First-principles data

PBEsol+DMFT predicts that the (100) facet of RhAgTe4 [P2/m, #10] (d_slab = 15.4 Å) has a γ_el of 4.236 mJ/(mol K²).
PBEsol+DMFT predicts that SrCr2C2 [I4/mmm, #139] (biaxial ε_∥ = -0.5%, (001) plane) has a γ_el of 20.900 mJ/(mol K²).